{"compound": "NbSiAs", "space_group": "P4/nmm, #129", "method": "PBE", "volume of the conventional unit cell [Å³]": 97.98, "number of formula units Z": 2}
{"compound": "Rb2HfF4Cl2", "space_group": "C2/m, #12", "method": "TM", "volume of the conventional unit cell [Å³]": 377.0, "number of atoms in the cell": 18}
{"compound": "CaZnSe2", "space_group": "P3m1", "method": "r²SCAN+rVV10", "volume of the conventional unit cell (4 atoms) [Å³]": 99.12}
{"compound": "rock-salt lead selenide", "space_group": "Fm-3m, #225", "method": "LDA", "volume of the conventional unit cell (8 atoms) [Å³]": 219.5, "volume per atom [Å³]": 27.44}
{"compound": "CoGa2Al6", "space_group": "P-62m, #189", "method": "r2SCAN", "volume of the conventional unit cell (9 atoms) [Å³]": 140.8}
{"compound": "defect chalcopyrite CdGa2Se4", "space_group": "I-4", "method": "PET-OMAD-S (machine-learned potential)", "volume of the conventional unit cell (14 atoms) [Å³]": 354.0}
{"compound": "Hf2ZrSnO8", "space_group": "I-42m", "method": "PBE", "volume of the conventional unit cell (Z = 2) [Å³]": 276.2}
{"compound": "Re8RuOs", "space_group": "Amm2, #38", "method": "r2SCAN", "volume of the conventional unit cell (20 atoms) [Å³]": 290.2}
{"compound": "antigorite m = 17 (Mg48Si34O85(OH)62)", "method": "PBE+D3", "remark": "it relaxed far from the starting structure", "volume of the conventional unit cell (Z = 1) [Å³]": 2916, "volume per atom [Å³]": 10.02}
{"compound": "epsilon-Ag3Sn", "method": "MACE-MPA-0 (machine-learned potential)", "volume of the conventional unit cell (8 atoms) [Å³]": 155.8, "volume per atom [Å³]": 19.48}
{"compound": "cadmium gallate (CdGa2O4)", "space_group": "Imma, #74", "method": "r2SCAN", "volume of the conventional unit cell [Å³]": 318.1, "number of formula units Z": 4, "volume per atom [Å³]": 11.36}
{"compound": "MnAg3Se4", "space_group": "I-42m, #121", "method": "r2SCAN", "volume of the conventional unit cell (Z = 2) [Å³]": 402.5}